DFT results

TbCd3 in P6_3/mmc, no. 194 by anisotropic Eliashberg theory in r2SCAN => superconducting temperature by anisotropic Eliashberg theory in r2SCAN, with any correction for spin-orbit coupling 0.2 K